hybrid DFT (HSE06) run on K3Ca4F12 (Im-3) finished: calculated E_g (one spin channel) = 9.07 eV
r²SCAN+SOC run on LuAgMo2O8 (P-3m1), at 15 GPa finished: hole effective mass (harmonic mean over directions) = 3.163 m0
r²SCAN+rVV10 run on Cs2KNp3S8 (R3m) finished: depth of the other spin channel's band edge below the valence band maximum = 0.60 eV, absolute difference between majority- and minority-spin CBM energies = 1.01 eV
DFT (r2SCAN) run on intermetallic Sc2Al (P63/mmc) finished: (s11 + s12) at T = 0 K = 5.20 1/TPa, 0 K compliance matrix element S13 = -0.89 1/TPa, 0 K compliance matrix element S33 = 7.05 1/TPa
DFT (r2SCAN) run on intermetallic Ti2Ni3Pd3 (Pmmm) finished: volume per atom = 13.1 Å3/atom
DFT (r2SCAN) run on lanthanum platinum zinc germanide (La2Pt4Zn3Ge) (P-4m2) finished: plasma frequency ω_p = 4.14 eV, v_F,rms = 5.07 ×10⁵ m/s, ρ_0λ product = 15.7 ×10⁻¹⁶ Ω m², ω_p,min = 2.54 eV, maximum Drude plasma frequency = 4.74 eV, electrical resistivity times electron mean free path (ρ·λ) for transport along the best axis = 12.5 ×10⁻¹⁶ Ω m²
DFT (r2SCAN) run on intermetallic Y5Rh4Ga (P4/mmm) finished: second-order elastic constant C11 = 150 GPa, second-order elastic constant C12 = 88.8 GPa, second-order elastic constant C13 = 80.7 GPa, second-order elastic constant C33 = 133 GPa, second-order elastic constant C44 = 37.7 GPa, second-order elastic constant C66 = 41.9 GPa
DFT (r2SCAN) run on intermetallic CaMg4Pt2 (P42/mnm) finished: calculated band gap E_g = 0.00 eV
r²SCAN+SOC run on HfMoN (P4/nmm) finished: E_form = -1.27 eV/atom
HSE06+SOC run on Ca3Si2O7 (P21/c), holes finished: thermoelectric power (TEP) at room temperature with doping of 1e+18 per cubic centimetre = 646 μV/K, thermoelectric power (TEP) at room temperature with doping of 1e+19 per cubic centimetre = 448 μV/K, thermoelectric power (TEP) at room temperature with doping of 1e+20 per cubic centimetre = 254 μV/K, thermoelectric power (TEP) at room temperature with doping of 1e+21 per cubic centimetre = 77 μV/K
r²SCAN+rVV10 run on SrHfBr6 (C2/m) finished: calculated direct gap E_g,dir with spin-orbit coupling included = 3.42 eV
r²SCAN+rVV10 run on potassium sodium iodide (KNa5I6) (C2/m) finished: calculated direct gap E_g^dir = 4.40 eV, calculated E_g^SOC = 4.08 eV